CoCr$_{3}$P$_{4}$ (space group Pm)
functional: r²SCAN
mean Bader atomic volume of chromium: 9.6 Å³
mean Bader atomic volume of cobalt: 10.2 Å³
mean Bader atomic volume of phosphorus: 16.5 Å³

Fe$_{3}$O$_{14}$P$_{4}$ (space group P2$_{1}$/c)
functional: r²SCAN+U
mean Bader atomic volume of iron: 8.3 Å³
mean Bader atomic volume of phosphorus: 2.8 Å³
mean Bader atomic volume of oxygen: 14.6 Å³

CuLa$_{2}$S$_{4}$Tl (space group Cmcm)
functional: r²SCAN+rVV10
mean Bader atomic volume of thallium: 30.7 Å³
mean Bader atomic volume of lanthanum: 20.9 Å³
mean Bader atomic volume of copper: 14.0 Å³
mean Bader atomic volume of sulfur: 29.5 Å³

I$_{8}$Li$_{2}$Pa (space group C2/m)
functional: r²SCAN+rVV10
mean Bader atomic volume of lithium: 4.3 Å³
mean Bader atomic volume of protactinium: 20.8 Å³
mean Bader atomic volume of iodine: 52.0 Å³

HfSiV (space group Pnma)
functional: r²SCAN
mean Bader atomic volume of hafnium: 14.5 Å³
mean Bader atomic volume of vanadium: 12.5 Å³
mean Bader atomic volume of silicon: 20.5 Å³

HoIr (space group Pm$\bar{3}$m)
functional: r²SCAN
mean Bader atomic volume of holmium: 14.2 Å³
mean Bader atomic volume of iridium: 24.6 Å³

Ce$_{4}$O$_{10}$U (space group I4/m)
functional: r²SCAN+U
mean Bader atomic volume of cerium: 15.3 Å³
mean Bader atomic volume of uranium: 14.8 Å³
mean Bader atomic volume of oxygen: 12.6 Å³

Co$_{2}$SrZn$_{3}$ (space group P6/mmm)
functional: r²SCAN
mean Bader atomic volume of strontium: 18.6 Å³
mean Bader atomic volume of cobalt: 16.1 Å³
mean Bader atomic volume of zinc: 17.3 Å³

CeFeSi (space group P4/nmm)
functional: r²SCAN
mean Bader atomic volume of cerium: 23.2 Å³
mean Bader atomic volume of iron: 13.2 Å³
mean Bader atomic volume of silicon: 20.2 Å³

YbFe$_{4}$Cm$_{3}$O$_{12}$ (space group Pm)
functional: r²SCAN+U
mean Bader atomic volume of ytterbium: 12.3 Å³
mean Bader atomic volume of iron: 7.3 Å³
mean Bader volume per curium atom: 16.1 Å³
mean Bader atomic volume of oxygen: 11.9 Å³

Cd$_{2}$Cl$_{9}$Rb$_{3}$Sr (space group P$\bar{3}$m1)
functional: r²SCAN+rVV10
mean Bader atomic volume of rubidium: 31.4 Å³
mean Bader atomic volume of strontium: 17.5 Å³
mean Bader atomic volume of cadmium: 15.2 Å³
mean Bader atomic volume of chlorine: 34.1 Å³

Cu$_{2}$MgSc$_{2}$ (space group P4/mbm)
functional: r²SCAN
mean Bader atomic volume of scandium: 12.4 Å³
mean Bader atomic volume of magnesium: 9.7 Å³
mean Bader atomic volume of copper: 28.2 Å³

O$_{4}$TiV (space group C2/m)
functional: r²SCAN+U
mean Bader atomic volume of titanium: 6.9 Å³
mean Bader atomic volume of vanadium: 7.2 Å³
mean Bader atomic volume of oxygen: 13.8 Å³

Br$_{6}$KLaPb (space group P$\bar{3}$1c)
functional: r²SCAN+rVV10
mean Bader atomic volume of potassium: 22.4 Å³
mean Bader atomic volume of lead: 25.3 Å³
mean Bader atomic volume of lanthanum: 21.8 Å³
mean Bader atomic volume of bromine: 44.3 Å³

NaAuSe2 (space group P21/c)
functional: r²SCAN
mean Bader atomic volume of sodium: 10.1 Å³
mean Bader atomic volume of gold: 22.9 Å³
mean Bader atomic volume of selenium: 32.1 Å³

Ga$_{2}$Ho$_{3}$Mn$_{3}$Si (space group P$\bar{6}$2m)
functional: r²SCAN
mean Bader atomic volume of holmium: 17.1 Å³
mean Bader atomic volume of manganese: 17.1 Å³
mean Bader atomic volume of gallium: 25.4 Å³
mean Bader atomic volume of silicon: 23.4 Å³

ordered Cs$_{0.5}$Li$_{0.5}$PuS$_{2}$ (space group Cmcm)
functional: r²SCAN+rVV10
mean Bader atomic volume of cesium: 34.7 Å³
mean Bader atomic volume of lithium: 3.3 Å³
mean Bader atomic volume of plutonium: 21.2 Å³
mean Bader atomic volume of sulfur: 31.4 Å³

Ag$_{4}$ScY$_{3}$ (space group P4/mmm)
functional: r²SCAN
mean Bader atomic volume of yttrium: 17.1 Å³
mean Bader atomic volume of scandium: 12.5 Å³
mean Bader atomic volume of silver: 29.7 Å³

HfPd$_{2}$ (space group I4/mmm)
functional: r²SCAN
mean Bader atomic volume of hafnium: 12.9 Å³
mean Bader atomic volume of palladium: 18.8 Å³

Fe$_{3}$Si$_{2}$V (space group P$\bar{3}$m1)
functional: r²SCAN
mean Bader atomic volume of vanadium: 8.8 Å³
mean Bader atomic volume of iron: 11.2 Å³
mean Bader atomic volume of silicon: 11.1 Å³

Ti8C3Sb2N3 (space group P-3m1)
functional: r²SCAN
mean Bader atomic volume of titanium: 8.8 Å³
mean Bader atomic volume of carbon: 13.0 Å³
mean Bader atomic volume of antimony: 24.7 Å³
mean Bader atomic volume of nitrogen: 11.9 Å³

PS$_{2}$Se$_{2}$Y (space group P$\bar{1}$)
functional: r²SCAN+rVV10
mean Bader atomic volume of yttrium: 15.0 Å³
mean Bader atomic volume of phosphorus: 12.5 Å³
mean Bader atomic volume of selenium: 34.1 Å³
mean Bader atomic volume of sulfur: 29.3 Å³

MnRh$_{5}$Zn$_{4}$ (space group P4/mmm)
functional: r²SCAN
mean Bader atomic volume of manganese: 10.1 Å³
mean Bader atomic volume of rhodium: 16.4 Å³
mean Bader atomic volume of zinc: 10.5 Å³

CsNa$_{3}$O$_{4}$Pb (space group P$\bar{1}$)
functional: r²SCAN
mean Bader atomic volume of cesium: 33.7 Å³
mean Bader atomic volume of sodium: 9.2 Å³
mean Bader atomic volume of lead: 19.4 Å³
mean Bader atomic volume of oxygen: 20.4 Å³

BO$_{3}$Pr (space group Pnma)
functional: r²SCAN
mean Bader atomic volume of praseodymium: 16.6 Å³
mean Bader atomic volume of boron: 1.5 Å³
mean Bader atomic volume of oxygen: 14.0 Å³

HfTiZn$_{3}$ (space group Cmcm)
functional: r²SCAN
mean Bader atomic volume of hafnium: 15.4 Å³
mean Bader atomic volume of titanium: 13.3 Å³
mean Bader atomic volume of zinc: 17.5 Å³

Hf7S12 (space group P-1)
functional: r²SCAN
mean Bader atomic volume of hafnium: 12.5 Å³
mean Bader atomic volume of sulfur: 26.4 Å³

CeNiScSe$_{3}$ (space group Cmcm)
functional: r²SCAN
mean Bader atomic volume of cerium: 20.6 Å³
mean Bader atomic volume of nickel: 13.6 Å³
mean Bader atomic volume of scandium: 10.8 Å³
mean Bader atomic volume of selenium: 27.0 Å³

FeLa$_{2}$Si$_{2}$ (space group C2/m)
functional: r²SCAN
mean Bader atomic volume of lanthanum: 24.4 Å³
mean Bader atomic volume of iron: 16.1 Å³
mean Bader atomic volume of silicon: 24.9 Å³

Au$_{3}$YZn$_{3}$ (space group R$\bar{3}$)
functional: r²SCAN
mean Bader atomic volume of yttrium: 14.8 Å³
mean Bader atomic volume of gold: 23.1 Å³
mean Bader atomic volume of zinc: 15.1 Å³

LiMnTiO4 (space group C2/c)
functional: r²SCAN+U
mean Bader atomic volume of lithium: 3.3 Å³
mean Bader atomic volume of manganese: 7.9 Å³
mean Bader atomic volume of titanium: 6.8 Å³
mean Bader atomic volume of oxygen: 14.0 Å³

C$_{2}$Fe$_{17}$La$_{2}$ (space group C2/m)
functional: r²SCAN
mean Bader atomic volume of lanthanum: 19.7 Å³
mean Bader atomic volume of iron: 13.0 Å³
mean Bader atomic volume of carbon: 10.3 Å³